We ran r2SCAN on YScZn4 (F-43m) and found that its colour CIELAB (L*) is 80, its colour CIELAB (a*) is 0.00, its colour CIELAB (b*) is 22 and its colour CIELAB (C*) is 22.

We ran r2SCAN on FeCoGaAl (Pmmm) and found that its colour CIELAB (L*) is 74, its colour CIELAB (a*) is 3, its colour CIELAB (b*) is 5 and its colour CIELAB (C*) is 5.

We ran r²SCAN+rVV10 on CsInO (Cmce) and found that its colour CIELAB (L*) is 66, its colour CIELAB (a*) is -2, its colour CIELAB (b*) is 7 and its colour CIELAB (C*) is 7.

When CaY3Se4 (Cmmm) is calculated with r2SCAN, the colour CIELAB (L*) is 66, the colour CIELAB (a*) is 21, the colour CIELAB (b*) is 61 and the colour CIELAB (C*) is 64.

We ran r2SCAN on Ba2CuAu3As4 (P-4m2) and found that its colour CIELAB (L*) is 70, its colour CIELAB (a*) is 1, its colour CIELAB (b*) is 0.00 and its colour CIELAB (C*) is 1.

We ran r2SCAN on TiPdAuIn (F-43m) and found that its colour CIELAB (L*) is 73, its colour CIELAB (a*) is -7, its colour CIELAB (b*) is -1 and its colour CIELAB (C*) is 7.

When Hf2Cu3Au (P4mm) is calculated with r2SCAN, the colour CIELAB (L*) is 77, the colour CIELAB (a*) is -1, the colour CIELAB (b*) is 3 and the colour CIELAB (C*) is 3.

We ran r2SCAN on Sc8RuAg2 (C2/m) and found that its colour CIELAB (L*) is 75, its colour CIELAB (a*) is 1, its colour CIELAB (b*) is 2 and its colour CIELAB (C*) is 2.

We ran r2SCAN on SrLa3Ge8 (P-4m2) and found that its colour CIELAB (L*) is 77, its colour CIELAB (a*) is 4, its colour CIELAB (b*) is 4 and its colour CIELAB (C*) is 6.

We ran r2SCAN on Y2Ag3Zn (Pmm2) and found that its colour CIELAB (L*) is 87, its colour CIELAB (a*) is -3, its colour CIELAB (b*) is 19 and its colour CIELAB (C*) is 19.

When YPd2Zn2 (P21/m) is calculated with r2SCAN, the colour CIELAB (L*) is 77, the colour CIELAB (a*) is 7, the colour CIELAB (b*) is 12 and the colour CIELAB (C*) is 14.

We ran r2SCAN on Ag8InGa2 (C2/m) and found that its colour CIELAB (L*) is 90, its colour CIELAB (a*) is -1, its colour CIELAB (b*) is 5 and its colour CIELAB (C*) is 5.

When Sr2Mg2Ga (C2/c) is calculated with r2SCAN, the colour CIELAB (L*) is 83, the colour CIELAB (a*) is -1, the colour CIELAB (b*) is 2 and the colour CIELAB (C*) is 3.

We ran r2SCAN on Y4Mg3Fe (P4/mmm) and found that its colour CIELAB (L*) is 75, its colour CIELAB (a*) is 1, its colour CIELAB (b*) is -3 and its colour CIELAB (C*) is 4.

When HfZrNbPd (P4mm) is calculated with r2SCAN, the colour CIELAB (L*) is 83, the colour CIELAB (a*) is -3, the colour CIELAB (b*) is 8 and the colour CIELAB (C*) is 9.

We ran r2SCAN on La2Mg15In2 (R-3m) and found that its colour CIELAB (L*) is 88, its colour CIELAB (a*) is 2, its colour CIELAB (b*) is 2 and its colour CIELAB (C*) is 2.